Computed values

compound	space group	functional	result
K4Ni(N3)6·2H2O	P-1	r2SCAN meta-GGA	field gradient Vzz (Ni) 0.86 ×10²¹ V/m²; field gradient's asymmetry (Ni) 0.84; quadrupole coupling size (Ni) 3.36 MHz; highest NQR line (Ni) 1.87 MHz
filled skutterudite NdOs4P12	-	r2SCAN meta-GGA	field gradient Vzz (Nd) 0.00 ×10²¹ V/m²; field gradient Vzz (P) -5.67 ×10²¹ V/m²; field gradient's asymmetry (P) 0.59
Ga1 Mg1 Rh1	I4mm	r2SCAN meta-GGA	field gradient Vzz (Mg) -0.19 ×10²¹ V/m²; field gradient's asymmetry (Mg) 0.00; quadrupole coupling size (Mg) 0.909 MHz; highest NQR line (Mg) 0.273 MHz; field gradient Vzz (Rh) -3.26 ×10²¹ V/m²; field gradient's asymmetry (Rh) 0.00
F6 Hg1 Mg1 Pb1	P-31c	r2SCAN meta-GGA	field gradient Vzz (F) -5.88 ×10²¹ V/m²; field gradient's asymmetry (F) 0.72
Ga3 Sc2	Fdd2	r2SCAN meta-GGA	field gradient Vzz (Sc) -0.55 ×10²¹ V/m²; field gradient's asymmetry (Sc) 0.18; quadrupole coupling size (Sc) 2.93 MHz; highest NQR line (Sc) 0.626 MHz
As1 Ge2 Pd8	Immm	r2SCAN meta-GGA	field gradient Vzz (Ge) -2.05 ×10²¹ V/m²; field gradient's asymmetry (Ge) 0.73; quadrupole coupling size (Ge) 9.70 MHz; highest NQR line (Ge) 1.54 MHz; field gradient Vzz (As) 5.79 ×10²¹ V/m²; field gradient's asymmetry (As) 0.90
Fe2 Pt6 Rh1	C2/m	r2SCAN meta-GGA	field gradient Vzz (Fe) 0.64 ×10²¹ V/m²; field gradient's asymmetry (Fe) 0.84; field gradient Vzz (Rh) -3.33 ×10²¹ V/m²; field gradient's asymmetry (Rh) 0.31
Ba1 N6 Zr4	Cmcm	r2SCAN meta-GGA	field gradient Vzz (Ba) -13.1 ×10²¹ V/m²; field gradient's asymmetry (Ba) 0.42; quadrupole coupling size (Ba) 74.6 MHz; highest NQR line (Ba) 38.4 MHz
La2 Ni3 P1	Fmmm	r2SCAN meta-GGA	field gradient Vzz (P) -1.63 ×10²¹ V/m²; field gradient's asymmetry (P) 0.07
CsNaBa2Cl6	R3	r2SCAN+rVV10	field gradient Vzz (Cs) 6.68 ×10²¹ V/m²; field gradient's asymmetry (Cs) 0.00; quadrupole coupling size (Cs) 0.554 MHz; highest NQR line (Cs) 0.119 MHz; field gradient Vzz (Na) 0.019 ×10²¹ V/m²; field gradient's asymmetry (Na) 0.00
Cl6 Ge1 Pb1 Sn1	P4_2nm	r2SCAN+rVV10	field gradient Vzz (Pb) 6.28 ×10²¹ V/m²; field gradient's asymmetry (Pb) 0.59; field gradient Vzz (Sn) 2.17 ×10²¹ V/m²; field gradient's asymmetry (Sn) 0.85; field gradient Vzz (Ge) 1.23 ×10²¹ V/m²; field gradient's asymmetry (Ge) 0.43
Ag1 Mg4 Sr1 Zn2	R-3m	r2SCAN meta-GGA	field gradient Vzz (Zn) 1.02 ×10²¹ V/m²; field gradient's asymmetry (Zn) 0.00; quadrupole coupling size (Zn) 3.01 MHz; highest NQR line (Zn) 0.902 MHz